chalcopyrite LiInTe2 [I-42d] / r2SCAN meta-GGA / conventional cell volume 533.2 Å³ / number of atoms in the cell 16
YGa2N3 [P3m1, trigonal] / DFT (PBE) / cell volume V 83.37 Å³ / number of formula units Z 1
TeP2O6F2 [P-3, trigonal] / SevenNet-l3i5+D3(BJ) (machine-learned potential) / cell volume V 158.1 Å³ / number of atoms in the cell 11
LiBaNi(AsO4)2 [P1, triclinic] / r²SCAN+U / cell volume V 162.9 Å³ / number of atoms in the cell 13
MgCd4Se3Te2 [R3m, rhombohedral] / PET-MAD-S 1.6 (machine-learned potential) / unit-cell volume (hexagonal axes) 925.9 Å³ / number of formula units Z 3
LiNiScF6 [P42nm, tetragonal] / r²SCAN+U / unit-cell volume (Z = 2) 205.4 Å³ / volume per atom 11.41 Å³
Ca2PtRhF8 [C2/m, monoclinic] / HSE06 hybrid DFT / conventional cell volume (Z = 2) 355.0 Å³
Zr4NO [P-421m, tetragonal] / DFT (PBEsol) / unit cell volume (12 atoms) 187.9 Å³